Simulation summary

HfNbMo2 (P4/mmm) | r2SCAN | volume: 17.4 Å³ per atom
LaHPo (P-6m2, no. 187) | r2SCAN | hole mass (in the ab plane): 0.74 m_e | hole mass (along c): 3.7 m_e
ZnIrSc2 (P4/mmm, no. 123) | r2SCAN | interband ε2 (0.5 eV): 34 | interband ε2 (0.75 eV): 32 | interband ε2 (1 eV): 31 | interband ε2 (1.25 eV): 24 | interband ε2 (1.5 eV): 26 | interband ε2 (2 eV): 15
ReAl6 (Cmcm), (111) surface, ending in Al over Al and 2 Al | r2SCAN | surface energy: 1.36 J/m²
Pu2C3-type Y2C3 (110) on cubic GaAs (110) | r²SCAN+rVV10 | shortest distance across: 2.00 Å | interface dipole: -1.37 eV
4H-BaMnO3 (P63/mmc) | r²SCAN+SOC | orbital moments (spins along a, Mn): -0.014 μB
Ir3Ga (Imm2) | r2SCAN | reflectance (450 nm): 60 % | reflectance (550 nm): 59 % | reflectance (633 nm): 62 % | reflectance (650 nm): 62 %
Ti4Sr4O11(111) (Amm2, no. 38), top layer Sr2O5, then 2 Ti | r2SCAN | work function: 2.92 eV